* GeBi₂Po₄ in R-3m, no. 166: HSE06 calculated layer band gap 0.77 eV
* SbI₃ in R-3, no. 148: HSE06 calculated layer band gap 2.79 eV